compound & space group & theory & remark & result \\
\hline
Zn2VO4 & P4122 & r2SCAN+U & - & total spin moment 0.00 μB per formula unit \\
monoclinic IrBiO4 & C2/c, monoclinic & r2SCAN & - & total magnetic moment 0.00 μB/formula unit \\
rhombohedral ZnNi8Np3 & R-3m, rhombohedral & r2SCAN & - & net magnetic moment 0.00 μB/formula unit \\
tetragonal HfSc2Si & I41, tetragonal & r2SCAN & - & magnetic moment per formula unit 0.00 μB \\
tetragonal Zn2Ti3 & I4/mmm, tetragonal & PBE & - & total spin moment 0.00 μB/formula unit \\
Co5Au & Cmmm & r2SCAN & another spin order may be lower & magnetic moment 9.25 μB per formula unit \\
UCo2Ge2 & C2/m & r2SCAN & - & magnetic moment 0.00 μB per formula unit \\
trigonal AlMn8Ta3 & P3m1, trigonal & r2SCAN & - & total spin moment per formula unit 0.00 μB \\
tetragonal NiRu2Fe2 & I4mm, tetragonal & PBEsol & another spin order may be lower & net moment per formula unit 4.74 μB \\
orthorhombic Co4FeMnGe2 & Amm2, orthorhombic & r2SCAN & - & total magnetic moment 11.00 μB/formula unit \\
tetragonal MnSi4 & I4/mmm, tetragonal & AM05 & - & net moment 0.08 μB/formula unit \\
Ca2V2O7 & P-1 & HSEsol & - & net magnetic moment 0.00 μB per formula unit \\